{"formula": "BaCdO2", "sg": "No. 62", "xc": "r2SCANh", "total magnetic moment [μB per formula unit]": 0.00}
{"formula": "Y4PtCd", "sg": "No. 216", "xc": "DFT-r2SCAN", "total magnetic moment [μB per formula unit]": 0.00}
{"formula": "Ag2SiS3", "sg": "No. 14", "xc": "r2SCAN+rVV10", "total magnetic moment [μB per formula unit]": 0.00}
{"formula": "cubic UN", "xc": "vdW-DF2", "total magnetic moment [μB per formula unit]": 1.81}
{"formula": "Gd2Si2O7", "sg": "No. 12", "xc": "DFT-PBEsol", "remark": "other calculations of this phase find no net moment", "total magnetic moment [μB per formula unit]": 14.00}
{"formula": "Ba2Lu3F13", "sg": "No. 8", "xc": "DFT-PBE", "total magnetic moment [μB per formula unit]": 0.00}
{"formula": "LiCaBS3", "sg": "No. 190", "xc": "r2SCAN+rVV10", "total magnetic moment [μB per formula unit]": 0.00}
{"formula": "TiCrC2", "sg": "Fd-3m", "xc": "DFT-PBE", "remark": "another spin order may be lower", "total magnetic moment [μB per formula unit]": 0.89}
{"formula": "CoPd", "sg": "No. 187", "xc": "DFT-HSE06", "total magnetic moment [μB per formula unit]": 2.46}
{"formula": "CaZnTeS", "sg": "No. 160", "xc": "r2SCAN+rVV10", "total magnetic moment [μB per formula unit]": 0.00}
{"formula": "alpha′-CoFe", "xc": "r2SCAN+rVV10", "total magnetic moment [μB per formula unit]": 4.82}
{"formula": "Co3CuNi4", "sg": "No. 123", "xc": "PBEsol+SOC", "total magnetic moment [μB per formula unit]": 7.24}
{"formula": "CaEu3S4", "sg": "Pm-3m", "xc": "DFT-r2SCAN", "total magnetic moment [μB per formula unit]": 20.99}
{"formula": "Sc2NiGe", "sg": "No. 11", "xc": "r2SCAN+rVV10", "total magnetic moment [μB per formula unit]": 0.00}
{"formula": "LiSc(CN2)2", "sg": "Pbcn", "xc": "r2SCAN+rVV10", "total magnetic moment [μB per formula unit]": 0.00}
{"formula": "MnPtPdNi", "sg": "No. 47", "xc": "optB86b-vdW", "total magnetic moment [μB per formula unit]": 4.74}